Computed values

Rh3LuO6 [C2/m, No. 12], temperature: 300 by Boltzmann equation in PET-MAD, on a structure that the potential relaxed and DFT didn't => wave-like tunneling fraction of κL at 300 K from the Boltzmann transport equation with a machine learning potential 2 %, 4ph share of the total scattering rate of heat-carrying phonons at 300 K (phonon BTE with an ML potential) 4 %, phonon mean-free-path at a normalised accumulated thermal conductivity of 0.5 at 300 K (Peierls–Boltzmann equation, ML interatomic potential) 27.3 nm
Zn2Na2O3 [C2/m, No. 12], temperature: 300 by Boltzmann equation in PET-MAD, on a structure that the potential relaxed and DFT didn't => wave-like tunneling fraction of κL at 300 K from the Boltzmann transport equation with a machine learning potential 6 %, 4ph share of the total scattering rate of heat-carrying phonons at 300 K (phonon BTE with an ML potential) 9 %, phonon mean-free-path at a normalised accumulated thermal conductivity of 0.5 at 300 K (Peierls–Boltzmann equation, ML interatomic potential) 14.3 nm
HfHgO3 [R-3c, No. 167], temperature: 300 by Boltzmann equation in PET-MAD, on a structure that the potential relaxed and DFT didn't => wave-like tunneling fraction of κL at 300 K from the Boltzmann transport equation with a machine learning potential 6 %, 4ph share of the total scattering rate of heat-carrying phonons at 300 K (phonon BTE with an ML potential) 10 %, phonon mean-free-path at a normalised accumulated thermal conductivity of 0.5 at 300 K (Peierls–Boltzmann equation, ML interatomic potential) 8.7 nm
ReCs3N3 [C2/m, No. 12], temperature: 300 by Boltzmann equation in PET-MAD, on a structure that the potential relaxed and DFT didn't => wave-like tunneling fraction of κL at 300 K from the Boltzmann transport equation with a machine learning potential 27 %, 4ph share of the total scattering rate of heat-carrying phonons at 300 K (phonon BTE with an ML potential) 17 %, phonon mean-free-path at a normalised accumulated thermal conductivity of 0.5 at 300 K (Peierls–Boltzmann equation, ML interatomic potential) 3.6 nm
ZnBrCl [Pna21, No. 33], temperature: 300 by Boltzmann equation in PET-OMAD, on a structure that the potential relaxed and DFT didn't => wave-like tunneling fraction of κL at 300 K from the Boltzmann transport equation with a machine learning potential 18 %, 4ph share of the total scattering rate of heat-carrying phonons at 300 K (phonon BTE with an ML potential) 30 %, phonon mean-free-path at a normalised accumulated thermal conductivity of 0.5 at 300 K (Peierls–Boltzmann equation, ML interatomic potential) 9.7 nm
HfMgBi2O6 [R3, No. 146], temperature: 300 by Boltzmann equation in PET-MAD, on a structure that the potential relaxed and DFT didn't => wave-like tunneling fraction of κL at 300 K from the Boltzmann transport equation with a machine learning potential 21 %, 4ph share of the total scattering rate of heat-carrying phonons at 300 K (phonon BTE with an ML potential) 12 %, phonon mean-free-path at a normalised accumulated thermal conductivity of 0.5 at 300 K (Peierls–Boltzmann equation, ML interatomic potential) 28.9 nm
KTaB2O6 [R-3, No. 148], temperature: 300 by Boltzmann equation in PET-MAD, on a structure that the potential relaxed and DFT didn't => wave-like tunneling fraction of κL at 300 K from the Boltzmann transport equation with a machine learning potential 12 %, 4ph share of the total scattering rate of heat-carrying phonons at 300 K (phonon BTE with an ML potential) 17 %, phonon mean-free-path at a normalised accumulated thermal conductivity of 0.5 at 300 K (Peierls–Boltzmann equation, ML interatomic potential) 7.9 nm
KYO2 [R-3m], temperature: 300, grain: 20 by Boltzmann equation in PET-MAD, on a structure that the potential relaxed and DFT didn't => wave-like tunneling fraction of κL at 300 K from the Boltzmann transport equation with a machine learning potential 3 %, 4ph share of the total scattering rate of heat-carrying phonons at 300 K (phonon BTE with an ML potential) 13 %, phonon mean-free-path at a normalised accumulated thermal conductivity of 0.5 at 300 K (Peierls–Boltzmann equation, ML interatomic potential) 12.2 nm, direction-averaged κL for 20 nm grains at 300 K from the phonon BTE with an MLIP 3.96 W m-1 K-1
SrPtO2 [C2/m], temperature: 300 by Boltzmann equation in PET-MAD, on a structure that the potential relaxed and DFT didn't => wave-like tunneling fraction of κL at 300 K from the Boltzmann transport equation with a machine learning potential 1 %, 4ph share of the total scattering rate of heat-carrying phonons at 300 K (phonon BTE with an ML potential) 8 %, phonon mean-free-path at a normalised accumulated thermal conductivity of 0.5 at 300 K (Peierls–Boltzmann equation, ML interatomic potential) 40.2 nm
BiSrKO3 [P63, No. 173], temperature: 300 by Boltzmann equation in PET-MAD, on a structure that the potential relaxed and DFT didn't => wave-like tunneling fraction of κL at 300 K from the Boltzmann transport equation with a machine learning potential 18 %, 4ph share of the total scattering rate of heat-carrying phonons at 300 K (phonon BTE with an ML potential) 11 %, phonon mean-free-path at a normalised accumulated thermal conductivity of 0.5 at 300 K (Peierls–Boltzmann equation, ML interatomic potential) 11.9 nm
CuSm2KSe4 [Cmcm, No. 63], temperature: 300 by Boltzmann equation in PET-OMat, on a structure that the potential relaxed and DFT didn't => wave-like tunneling fraction of κL at 300 K from the Boltzmann transport equation with a machine learning potential 14 %, 4ph share of the total scattering rate of heat-carrying phonons at 300 K (phonon BTE with an ML potential) 17 %, phonon mean-free-path at a normalised accumulated thermal conductivity of 0.5 at 300 K (Peierls–Boltzmann equation, ML interatomic potential) 18.5 nm
Tl2Cu2TiSe4 [P42/mcm], temperature: 300 by Boltzmann equation in PET-MAD, on a structure that the potential relaxed and DFT didn't => wave-like tunneling fraction of κL at 300 K from the Boltzmann transport equation with a machine learning potential 24 %, 4ph share of the total scattering rate of heat-carrying phonons at 300 K (phonon BTE with an ML potential) 25 %, phonon mean-free-path at a normalised accumulated thermal conductivity of 0.5 at 300 K (Peierls–Boltzmann equation, ML interatomic potential) 2.0 nm
Dy2Ge2O7 (dysprosium digermanate) [P21/c, No. 14], temperature: 300 by Boltzmann equation in PET-OMat, on a structure that the potential relaxed and DFT didn't => wave-like tunneling fraction of κL at 300 K from the Boltzmann transport equation with a machine learning potential 30 %, 4ph share of the total scattering rate of heat-carrying phonons at 300 K (phonon BTE with an ML potential) 11 %, phonon mean-free-path at a normalised accumulated thermal conductivity of 0.5 at 300 K (Peierls–Boltzmann equation, ML interatomic potential) 6.8 nm
BiAsO3 [P41, No. 76], temperature: 300 by Boltzmann equation in PET-MAD, on a structure that the potential relaxed and DFT didn't => wave-like tunneling fraction of κL at 300 K from the Boltzmann transport equation with a machine learning potential 27 %, 4ph share of the total scattering rate of heat-carrying phonons at 300 K (phonon BTE with an ML potential) 9 %, phonon mean-free-path at a normalised accumulated thermal conductivity of 0.5 at 300 K (Peierls–Boltzmann equation, ML interatomic potential) 14.2 nm
Ru3Ti2Sb2 [R3m, No. 160], temperature: 300 by Boltzmann equation in PET-OMAD, on a structure that the potential relaxed and DFT didn't => wave-like tunneling fraction of κL at 300 K from the Boltzmann transport equation with a machine learning potential 1 %, 4ph share of the total scattering rate of heat-carrying phonons at 300 K (phonon BTE with an ML potential) 3 %, phonon mean-free-path at a normalised accumulated thermal conductivity of 0.5 at 300 K (Peierls–Boltzmann equation, ML interatomic potential) 46.1 nm
K2Na3GaO4 [Pmc21], temperature: 300 by Boltzmann equation in PET-MAD, on a structure that the potential relaxed and DFT didn't => wave-like tunneling fraction of κL at 300 K from the Boltzmann transport equation with a machine learning potential 48 %, 4ph share of the total scattering rate of heat-carrying phonons at 300 K (phonon BTE with an ML potential) 12 %, phonon mean-free-path at a normalised accumulated thermal conductivity of 0.5 at 300 K (Peierls–Boltzmann equation, ML interatomic potential) 6.4 nm
KCuO2 (potassium cuprate(III)) [Cmcm, No. 63], temperature: 300 by Boltzmann equation in PET-MAD, on a structure that the potential relaxed and DFT didn't => wave-like tunneling fraction of κL at 300 K from the Boltzmann transport equation with a machine learning potential 7 %, 4ph share of the total scattering rate of heat-carrying phonons at 300 K (phonon BTE with an ML potential) 19 %, phonon mean-free-path at a normalised accumulated thermal conductivity of 0.5 at 300 K (Peierls–Boltzmann equation, ML interatomic potential) 5.1 nm
LaSeI [P21/c, No. 14], temperature: 300 by Boltzmann equation in PET-MAD, on a structure that the potential relaxed and DFT didn't => wave-like tunneling fraction of κL at 300 K from the Boltzmann transport equation with a machine learning potential 12 %, 4ph share of the total scattering rate of heat-carrying phonons at 300 K (phonon BTE with an ML potential) 8 %, phonon mean-free-path at a normalised accumulated thermal conductivity of 0.5 at 300 K (Peierls–Boltzmann equation, ML interatomic potential) 9.9 nm
K3InP2 [Ibam], temperature: 300 by Boltzmann equation in PET-MAD, on a structure that the potential relaxed and DFT didn't => wave-like tunneling fraction of κL at 300 K from the Boltzmann transport equation with a machine learning potential 20 %, 4ph share of the total scattering rate of heat-carrying phonons at 300 K (phonon BTE with an ML potential) 19 %, phonon mean-free-path at a normalised accumulated thermal conductivity of 0.5 at 300 K (Peierls–Boltzmann equation, ML interatomic potential) 5.8 nm
PaLaN2Se [I4mm, No. 107], temperature: 300 by Boltzmann equation in PET-MAD, on a structure that the potential relaxed and DFT didn't => wave-like tunneling fraction of κL at 300 K from the Boltzmann transport equation with a machine learning potential 2 %, 4ph share of the total scattering rate of heat-carrying phonons at 300 K (phonon BTE with an ML potential) 11 %, phonon mean-free-path at a normalised accumulated thermal conductivity of 0.5 at 300 K (Peierls–Boltzmann equation, ML interatomic potential) 10.6 nm
Ce2N2Se [P-3m1, No. 164], temperature: 300 by Boltzmann equation in PET-OMat, on a structure that the potential relaxed and DFT didn't => wave-like tunneling fraction of κL at 300 K from the Boltzmann transport equation with a machine learning potential 1 %, 4ph share of the total scattering rate of heat-carrying phonons at 300 K (phonon BTE with an ML potential) 6 %, phonon mean-free-path at a normalised accumulated thermal conductivity of 0.5 at 300 K (Peierls–Boltzmann equation, ML interatomic potential) 39.3 nm
TiRuTe [F-43m], temperature: 300 by Boltzmann equation in PET-MAD, on a structure that the potential relaxed and DFT didn't => wave-like tunneling fraction of κL at 300 K from the Boltzmann transport equation with a machine learning potential 0.0 %, 4ph share of the total scattering rate of heat-carrying phonons at 300 K (phonon BTE with an ML potential) 6 %, phonon mean-free-path at a normalised accumulated thermal conductivity of 0.5 at 300 K (Peierls–Boltzmann equation, ML interatomic potential) 63.2 nm
ZnPtF6 [R-3], temperature: 300 by Boltzmann equation in PET-MAD, on a structure that the potential relaxed and DFT didn't => wave-like tunneling fraction of κL at 300 K from the Boltzmann transport equation with a machine learning potential 6 %, 4ph share of the total scattering rate of heat-carrying phonons at 300 K (phonon BTE with an ML potential) 10 %, phonon mean-free-path at a normalised accumulated thermal conductivity of 0.5 at 300 K (Peierls–Boltzmann equation, ML interatomic potential) 19.7 nm
BeNaP [P63/mmc, No. 194], temperature: 300 by Boltzmann equation in PET-MAD, on a structure that the potential relaxed and DFT didn't => wave-like tunneling fraction of κL at 300 K from the Boltzmann transport equation with a machine learning potential 1 %, 4ph share of the total scattering rate of heat-carrying phonons at 300 K (phonon BTE with an ML potential) 23 %, phonon mean-free-path at a normalised accumulated thermal conductivity of 0.5 at 300 K (Peierls–Boltzmann equation, ML interatomic potential) 21.7 nm